Simulation summary

MS0 gives Ni2Ag2Cu3Al3 [Cm] (remark: doubtful: it includes the strain energy of another functional's geometry) a ΔEf of -0.1 eV atom⁻¹. r²SCAN+rVV10 predicts that the monoclinic As2Te3(201)/tetragonal AlInP2(100) [zincblende (110)] interface has a work per unit area to separate the interface into two free surfaces of 0.31 J/m^2, a minimum interfacial distance of 2.47 Å and an interfacial dipole energy of -0.46 eV. r²SCAN and r²SCAN+rVV10 predicts that AgBiSeS [#186] (remark: signs depend on the cell's orientation) has a Pockels coefficient r51 of 3.88 pm/V, a Pockels coefficient r33 of -0.76 pm/V and a Pockels coefficient r13 of 0.21 pm/V. r²SCAN+U predicts that YMn3(BO3)4 [#146] (600 K) has a cutoff frequency for 50% of the phonon heat transport of 81 cm-1 and a cutoff frequency for 90% of the phonon heat transport of 264 cm-1.